formula  symmetry  case  functional  highest power factor over relaxation time (300 K) [×10¹⁰ W/(m K² s)]  highest power factor over relaxation time (600 K) [×10¹⁰ W/(m K² s)]  highest power factor over relaxation time (900 K) [×10¹⁰ W/(m K² s)]
Ca2Hf7O16  R-3, No. 148  negative charge carriers (e⁻)  HSE06 + SOC  11  8.8  7.9